Calculated properties

- As1 Co2 [Amm2]: r²SCAN mass per unit volume 8.81 g/cm3, formation energy ΔE_cp relative to the most competing phases 136 meV/atom, cohesion energy 4.11 eV per atom, total density of states (TDOS) at E_F 0.60 per eV per atom [expt.: As1 Co2 (phase not stated): density = 8.28 g/cm³]